First-principles data

A hydrogen interstitial defect (Hᵢ) in NiAs-type MgTe (at the chemical potential limit most favorable to the defect) was studied in r²SCAN+rVV10 with HSE06 band edges, where its formation energy with Fermi level in mid gap equals 1.92 eV. Sb on Sn's site in Cs2CdSn3Se8 (P212121) (site 4a at 0.23 0.43 0.98, in the growth that favours it most) was studied in r²SCAN+rVV10 with HSE06 band edges, where its formation energy with Fermi level in mid gap equals 0.54 eV.